Computed values

Calculations on perovskite KVF3 with DFT-PBEsol (remark: not the ground state) yield a net magnetic moment μ of 0.6 μB per atom.
Calculations on NaGeBrF2 [P2_1/m, monoclinic] with DFT-r2SCAN yield a ΔEf of -2.1 eV per atom.
Calculations on NaMnCl3 [Pnma, orthorhombic] with DFT-r2SCAN yield a ρ of 2.82 g cm⁻³, an E_hull (compound itself excluded from the hull) of 7 meV per atom and a cohesive energy of 3.45 eV per atom. As measured, NaMnCl3 (ilmenite type, R-3) has a density of 2.62 g/cm³ (293 K, immersion in toluene).
With HSE03, we obtain for the ordered Hg0.5Zn0.5Se0.5Te0.5 (11-20) surface [P3m1, trigonal] (film thickness 12.9 Å) a calculated smallest valence-to-conduction band gap at the same k-point of 1.260 eV.